compound; symmetry; theory; result
SrNiZnGa; R3m; BEEF-vdW; volume of the conventional unit cell (hexagonal axes, 12 atoms) 264.2 Å³
cubic Cu2CaKH6; #225; r2SCAN; "volume of the conventional unit cell (Z = 4) 384.4 Å³; volume per atom 9.610 Å³"
orthorhombic AgLiGeO3; #25; PBE; "volume of the conventional unit cell 168.3 Å³; number of formula units Z 2"
La4Te3; C2/m; r²SCAN+rVV10; "volume of the conventional unit cell 498.3 Å³; number of formula units Z 2"